DFT results

## triclinic C17H22N2O2 (No. 1)
r2SCAN+rVV10 results
energy above hull: 105 meV/atom
cohesive energy: 4.80 eV/atom
density: 1.34 g/cm³